First-principles data

compound; space group; method; result
intermetallic Pd₂Au₅Zn₅; No. 12; DFT (r2SCAN); unit cell volume (24 atoms) 383.3 Å³
K₃AsO₃S; No. 161; DFT (r2SCAN); "unit cell volume (hexagonal axes, Z = 6) 1031 Å³; volume per atom 21.48 Å³"
ThOI; No. 166; r2SCAN+rVV10; "unit cell volume (hexagonal axes, 18 atoms) 473.4 Å³; volume per atom 26.30 Å³"
Y2Ta2C3; C2/m; DFT (r2SCAN); "unit cell volume 219.2 Å³; number of atoms in the cell 14"
Cu₂BeO₃ (copper beryllium oxide); No. 119; DFT (r2SCAN); "unit cell volume (12 atoms) 112.1 Å³; volume per atom 9.340 Å³"
Ti4Nb2Mo; P-1; DFT (r2SCAN); unit cell volume (Z = 1) 119.6 Å³
Fe₃GaN (iron gallium nitride); No. 221; PET-OMat-S (machine-learned potential); unit cell volume (Z = 1) 51.34 Å³
Cu₂ZnSnS₄ (copper zinc tin sulfide); No. 82; PBE+D3; unit cell volume (Z = 2) 313.8 Å³
intermetallic MgNiPb₂; No. 63; DFT (r2SCAN); unit cell volume (Z = 4) 355.0 Å³
C; Fd-3m; DFT (PBEsol); unit cell volume (8 atoms) 44.99 Å³
CdAg₂SiTeS₃; No. 8; B3LYP; unit cell volume (16 atoms) 414.9 Å³
Be₃Cd₄Si₃O₁₂Te; No. 218; DFT (r2SCAN); "unit cell volume 633.9 Å³; number of formula units Z 2"